* Na2NiGa6Al20O41 [C2/m]: r2SCAN maximum atomic magnetic moment μ_max 1.61 μ_B, net magnetization 0.00 T, energy of the lowest non-ferromagnetic order relative to the ferromagnetic state -7 meV per magnetic atom
* intermetallic Fe4Pd3Pt9 [R3m]: r2SCAN maximum atomic magnetic moment μ_max 3.60 μ_B, net magnetization 0.49 T, absolute spin polarisation at the Fermi level 0.00 %, energy of the lowest non-ferromagnetic order relative to the ferromagnetic state -11 meV per magnetic atom
* niobium molybdenum oxide (NbMoO4) [I41md]: r²SCANh maximum atomic magnetic moment μ_max 1.54 μ_B, net magnetization 0.00 T, energy of the lowest non-ferromagnetic order relative to the ferromagnetic state -26 meV per magnetic atom
* NaAg3Bi2Ni4V6O24 [P-1]: r²SCAN+U maximum atomic magnetic moment μ_max 1.70 μ_B, net magnetization 0.00 T, energy of the lowest non-ferromagnetic order relative to the ferromagnetic state -5 meV per magnetic atom
* Mg3MnTe4 [P-4m2]: r2SCAN maximum atomic magnetic moment μ_max 4.39 μ_B, net magnetization 0.00 T, energy of the lowest non-ferromagnetic order relative to the ferromagnetic state -49 meV per magnetic atom
* tungsten molybdenum oxide (WMoO4) [Pmc21]: r²SCAN+U maximum atomic magnetic moment μ_max 1.73 μ_B, net magnetization 0.60 T, energy of the lowest non-ferromagnetic order relative to the ferromagnetic state 7 meV per magnetic atom
* lutetium nitride (Lu2N) [P63/mmc]: r2SCAN (remark: the magnetic order is undecided) maximum atomic magnetic moment μ_max 0.02 μ_B, net magnetization 0.03 T, absolute spin polarisation at the Fermi level 2 %
* Cs5NiO2(O2)2 [P-1]: r²SCAN+U (remark: the magnetic order is undecided) maximum atomic magnetic moment μ_max 0.84 μ_B
* LiCoO2 [Pna21]: r²SCAN+U maximum atomic magnetic moment μ_max 2.76 μ_B, net magnetization 0.00 T, energy of the lowest non-ferromagnetic order relative to the ferromagnetic state -147 meV per magnetic atom
* lithium barium ruthenium oxide (LiBa3RuO6) [R-3c]: r2SCAN maximum atomic magnetic moment μ_max 1.58 μ_B, net magnetization 0.00 T, energy of the lowest non-ferromagnetic order relative to the ferromagnetic state -20 meV per magnetic atom
* sodium oxide (NaO3) [Imm2]: r2SCAN maximum atomic magnetic moment μ_max 0.30 μ_B, net magnetization 0.00 T, energy of the lowest non-ferromagnetic order relative to the ferromagnetic state -6 meV per magnetic atom
* FePt5 [Cmmm]: r²SCAN+rVV10 maximum atomic magnetic moment μ_max 3.55 μ_B, net magnetization 0.69 T, absolute spin polarisation at the Fermi level 12 %, energy of the lowest non-ferromagnetic order relative to the ferromagnetic state 18 meV per magnetic atom
* Yb2Te5O13 [P-1]: r²SCAN+D4 (remark: the magnetic order is undecided) maximum atomic magnetic moment μ_max 0.94 μ_B, net magnetization 0.08 T
* InV2O5 [Cmcm]: r2SCAN (remark: the magnetic order is undecided) maximum atomic magnetic moment μ_max 1.14 μ_B, net magnetization 0.36 T, absolute spin polarisation at the Fermi level 100 %, energy of the lowest non-ferromagnetic order relative to the ferromagnetic state 2 meV per magnetic atom
* Ru2WO6 [P321]: r²SCAN+U maximum atomic magnetic moment μ_max 0.64 μ_B, net magnetization 0.24 T, energy of the lowest non-ferromagnetic order relative to the ferromagnetic state 1 meV per magnetic atom
* nickel tin oxide (NiSnO3) [R-3]: r²SCAN+U maximum atomic magnetic moment μ_max 1.71 μ_B, net magnetization 0.00 T, energy of the lowest non-ferromagnetic order relative to the ferromagnetic state -2 meV per magnetic atom
* barium manganese fluoride (BaMnF4) [Cmc21]: r²SCAN+U maximum atomic magnetic moment μ_max 4.20 μ_B, net magnetization 0.00 T, energy of the lowest non-ferromagnetic order relative to the ferromagnetic state -15 meV per magnetic atom; vs expt.: ordered moment 4.8 μB (for Mn, neutron diffraction)
* GdHI2 [P63/mmc]: r²SCAN+rVV10 maximum atomic magnetic moment μ_max 6.89 μ_B, net magnetization 0.00 T, energy of the lowest non-ferromagnetic order relative to the ferromagnetic state -2 meV per magnetic atom
* intermetallic TiMnOsAl [F-43m]: r²SCAN+rVV10 maximum atomic magnetic moment μ_max 3.16 μ_B, net magnetization 0.00 T, absolute spin polarisation at the Fermi level 0.00 %, energy of the lowest non-ferromagnetic order relative to the ferromagnetic state -19 meV per magnetic atom
* alpha-Fe2O3 [R-3c]: r²SCANh maximum atomic magnetic moment μ_max 3.86 μ_B, net magnetization 0.00 T, energy of the lowest non-ferromagnetic order relative to the ferromagnetic state -284 meV per magnetic atom; vs expt.: ordered moment 4.9 μB (hematite, for Fe, bulk), saturation magnetisation 0.003 T (α, weak moment of canted antiferromagnet)
* perovskite MnTiO3: r²SCAN+U maximum atomic magnetic moment μ_max 4.18 μ_B, net magnetization 0.00 T, energy of the lowest non-ferromagnetic order relative to the ferromagnetic state -19 meV per magnetic atom; vs expt.: MnTiO3 (trigonal, R-3): ordered moment 4.55 μB (for Mn, 4.2 K)
* vaesite (NiS2): r²SCAN+rVV10 maximum atomic magnetic moment μ_max 1.28 μ_B, net magnetization 0.00 T, energy of the lowest non-ferromagnetic order relative to the ferromagnetic state -91.6 meV per magnetic atom; vs expt.: ordered moment 1.17 μB (for Ni)
* V2P5O16 [P2/c]: r2SCAN (remark: the magnetic order is undecided) maximum atomic magnetic moment μ_max 1.18 μ_B, net magnetization 0.11 T, absolute spin polarisation at the Fermi level 100 %, energy of the lowest non-ferromagnetic order relative to the ferromagnetic state 0.0 meV per magnetic atom
* Mn2SiO5 [C2/c]: r2SCAN maximum atomic magnetic moment μ_max 3.23 μ_B, net magnetization 0.00 T, energy of the lowest non-ferromagnetic order relative to the ferromagnetic state -71 meV per magnetic atom